Calculations on ordered NbNiSi₀.₂₅Ge₀.₇₅ (I4mm) with PBEsol yield a unit-cell volume (24 atoms) of 332.6 Å³.

Calculations on MgLa₂N₂ (I4/mmm) with PET-OMAD-S (machine-learned potential) yield a cell volume (10 atoms) of 193.3 Å³.

Calculations on KBaHgSb (F4̄3m) with r2SCAN yield a unit cell volume of 575.7 Å³ and a number of formula units Z of 4.

With rVV10, we obtain for Mg₂MnI₆ (P3̄1m) a volume of the unit cell of 308.3 Å³, a number of atoms in the cell of 9 and a volume per atom of 34.25 Å³.

Calculations on Mo₂Si₂O₇ (P2₁/c) with r2SCAN+U yield a unit cell volume (44 atoms) of 497.2 Å³.

With r2SCAN+rVV10, we obtain for cubic RbMnF₃ a unit cell volume (Z = 1) of 74.75 Å³.

Calculations on Hf₂Te₃ (R3̄) with PBEsol yield a unit cell volume (hexagonal axes) of 800.7 Å³, a number of atoms in the cell of 30 and a volume per atom of 26.69 Å³.

Calculations on LiO₂ (Pbca) with PBEsol yield a volume of the conventional unit cell of 226.1 Å³ and a number of formula units Z of 8.

With PET-OMat-S (machine-learned potential), we obtain for Cs4RbKAs2 (P-62m) a unit-cell volume of 1143 Å³, a number of formula units Z of 3 and a volume per atom of 47.65 Å³.

Calculations on HgAl₂TeSe₃ (P1) with r2SCAN+rVV10 yield a volume of the unit cell (Z = 1) of 190.8 Å³.

With PBEsol, we obtain for Sr₄La₁₂Ni₁₆Sn₂₉Sb₃ (Cmm2) a cell volume V of 2953 Å³, a number of atoms in the cell of 128 and a volume per atom of 23.07 Å³.

With PBEsol, we obtain for Cr₂NiB₂ (Immm) a volume of the conventional unit cell of 86.00 Å³, a number of atoms in the cell of 10 and a volume per atom of 8.601 Å³.

Calculations on AlSCl (C2/m) with r2SCAN+rVV10 yield a conventional cell volume of 283.9 Å³, a number of atoms in the cell of 12 and a volume per atom of 23.66 Å³.

Calculations on Al₅Co₂MnNi₂ (P4/mmm) with PBEsol yield a volume of the unit cell of 117.0 Å³ and a number of atoms in the cell of 10.

With PBEsol+D3(BJ), we obtain for SrSi₆N₈ (Imm2) a volume of the conventional unit cell (30 atoms) of 348.1 Å³.

With r2SCAN+U, we obtain for Cs₂TlNpBr₆ (Pmmn) a unit cell volume of 905.2 Å³, a number of atoms in the cell of 20 and a volume per atom of 45.26 Å³.

Calculations on TaWMoAs₂P (Cm) with PBE yield a volume of the unit cell (Z = 4) of 390.1 Å³.

With HSE06, we obtain for CuRu₅Pt₂Zn₂ (C2) a unit-cell volume (Z = 2) of 273.1 Å³.

Calculations on TiNBr (R-3m) with r2SCAN+D3(BJ) yield a cell volume (hexagonal axes, Z = 6) of 289.0 Å³.

Calculations on Li₁₁Ir₇Pt₄Ga₂₂ (C2/m) with BEEF-vdW yield a cell volume V of 1291 Å³, a number of atoms in the cell of 88 and a volume per atom of 14.67 Å³.

With r2SCAN, we obtain for Rh13Al2 (P-1) a unit-cell volume of 205.5 Å³, a number of atoms in the cell of 15 and a volume per atom of 13.70 Å³.

With PBEsol, we obtain for Sc₂Pd₂Sn (P4/mbm) a conventional cell volume of 184.7 Å³, a number of formula units Z of 2 and a volume per atom of 18.47 Å³.

Calculations on Li2Pd3SeO8 (R-3m) with SevenNet-l3i5 (machine-learned potential) yield a volume of the unit cell (hexagonal axes) of 507.2 Å³ and a number of atoms in the cell of 42.

With PET-OMAD-S (machine-learned potential), we obtain for Ir₃Rh₃Al₂ (Pmmm) a unit-cell volume (8 atoms) of 109.4 Å³.

With r2SCAN, we obtain for InO2H (Pnnm) a cell volume V (Z = 2) of 78.32 Å³.

With r2SCAN, we obtain for CeFeGe2 (P21/m) a unit cell volume (8 atoms) of 156.2 Å³.

With MEAM (force field), we obtain for AgZr2 (Fd-3m) a unit cell volume (Z = 32) of 2075 Å³.

With r2SCAN+SOC, we obtain for TaNb₂Au₆Pb₃ (Cmmm) a cell volume V (Z = 2) of 488.7 Å³ and a volume per atom of 20.36 Å³.

With PET-MAD-S 1.6 (machine-learned potential), we obtain for YScGaN3 (P3m1) a volume of the conventional unit cell (6 atoms) of 70.29 Å³ and a volume per atom of 11.72 Å³.

With r2SCAN, we obtain for La₃Ga₃Cr₂O₁₂ (Ia3̄d) a volume of the conventional unit cell (Z = 8) of 2027 Å³ and a volume per atom of 12.67 Å³.

Calculations on Sc3AlSi2 (Immm) with PBEsol yield a unit-cell volume (Z = 2) of 219.8 Å³ and a volume per atom of 18.32 Å³.

With PBEsol, we obtain for KNa₂PO₄ (I4̄2m) a unit-cell volume of 223.2 Å³, a number of formula units Z of 2 and a volume per atom of 13.95 Å³.